amorphous Si16Sb10Te57Se17 by r²SCAN with HSE06's shift (remark: a learned potential made the glass; this method failed a lab check: Tauc gap, between like materials) -> calculated Tauc gap 0.915 eV
tetragonal Nd2Ni2In (P4/mbm, no. 127), (110) surface, Nd termination above 2 In and, on the other side, Ni termination above Nd2Ni2 by r2SCAN -> average surface energy 1.18 J/m2, tensile surface stress averaged over both faces and all in-plane directions 0.9 N/m
orthorhombic BaLaPdS3 (Cmcm, no. 63) by r²SCAN+rVV10 -> CIELAB lightness L* 50, a* value 3, b* -6, C* 7
Sr2Pd4Ge3P (P-4m2) by r2SCAN -> ε2^inter(3 eV) 5.5, ε2^inter(5 eV) 7.2
monoclinic Ca3Mn2Si4O14 (C2/c, no. 15) by r²SCAN+U -> single-crystal elastic constant C11 144 GPa, single-crystal elastic constant C12 63.5 GPa, single-crystal elastic constant C13 65.4 GPa, single-crystal elastic constant C22 168 GPa, single-crystal elastic constant C23 65.8 GPa, single-crystal elastic constant C33 195 GPa
monoclinic TlPdCl6 (C2/m, no. 12) by r²SCAN+rVV10 -> effective hole mass mh parallel to [10−1] 2.0 mₑ, effective mass of holes at an angle of 2° to [101] 20 mₑ
monoclinic Ag2Co2GeO6 (C2/m, no. 12) by r²SCAN+U -> average volume per atom 11 Å³ per atom
monoclinic MgGa2I8 (C2/m, no. 12) by r²SCAN with spin–orbit coupling -> hole-band spin splitting 0.00 meV, k-linear spin-splitting coefficient of the valence band 0.00 eV Å, spin splitting of the conduction band 0.00 meV, k-linear conduction-band spin-splitting coefficient 0.00 eV Å
orthorhombic Sc2SeS2 (Immm, no. 71), (010) surface by r2SCAN -> surface energy per unit area 0.5 J/m2
V5CrMn4 (P4/mmm) by r2SCAN -> CIELAB lightness L* 75, a* value 0.00, b* -3, C* 3
YSc2Sb3 (I4/mmm) by WC -> density of electronic states g(E) within roughly 0.2 eV on either side of the Fermi level 0.176 states/eV per atom
Be4B6O12S (P63mc) by r2SCAN -> average volume per atom 9 Å³ per atom
VCoRu2 (P4/mmm) by HSE06 -> calculated energy gap 0.0 eV
interface of Al0.5Ga0.5N with Al0.25Ga0.75N (substrate: AlN(0001)) by HSE06 with spin–orbit coupling (remark: this method failed a lab check: barrier for holes) -> valence band step from Al0.25Ga0.75N to Al0.5Ga0.5N -0.199 eV
monoclinic NbOICl2 (C2, no. 5) by r²SCAN+rVV10 -> E_form -1.7 eV atom⁻¹
SrIr6SiSb3 (P-6m2) by r2SCAN -> average volume per atom 18 Å³ per atom
tetragonal CaCoSn (P4/nmm, no. 129) by r²SCAN+rVV10 -> first-neighbor distance r(Co–Sn) 2.61 angstrom, first-neighbor distance r(Ca–Co) 3.07 angstrom
monoclinic BaSi7N10 (Pc, no. 7), silicon-on-nitrogen antisite defect (SiN), lattice site 2a (0.22 0.16 0.34), growth environment most favourable for its incorporation by r²SCAN with HSE06 band edges (remark: further charges may be stable) -> midgap formation energy 4.02 eV
tetragonal HfPd3Zn2 (P4/mmm, no. 123) by PBEsol -> average volume per atom 15 Å³ per atom
triclinic W4PCl11 (P1, no. 1) by r²SCAN+U+rVV10 -> single-crystal elastic constant C44 15.6 GPa, single-crystal elastic constant C55 11.4 GPa, single-crystal elastic constant C66 12.5 GPa, single-crystal elastic constant C14 -1.6 GPa, single-crystal elastic constant C15 0.4 GPa, single-crystal elastic constant C16 -1.4 GPa
monoclinic C17H12I2N2O2 (C2, no. 5) by r²SCAN+rVV10 -> first-neighbor distance r(C–H) 1.08 angstrom, first-neighbor distance r(C–O) 1.21 angstrom, first-neighbor distance r(C–N) 1.35 angstrom, C–C nearest-neighbor distance 1.36 angstrom, first-neighbor distance r(C–I) 2.10 angstrom
monoclinic La4PdPt2 (C2/m, no. 12) by r2SCAN -> single-crystal elastic constant C11 63.1 GPa, single-crystal elastic constant C12 37.5 GPa, single-crystal elastic constant C13 33.5 GPa, single-crystal elastic constant C22 81.1 GPa, single-crystal elastic constant C23 43.5 GPa, single-crystal elastic constant C33 76.9 GPa
rhombohedral CsYSTe (R3m, no. 160) by TM -> calculated energy gap 1.1 eV
Sr3MgZn3 (Cmcm) by r2SCAN -> Sr 4d PDOS at EF (states/eV/Sr atom) 0.85, Zn 3d PDOS at EF (states/eV/Zn atom) 0.005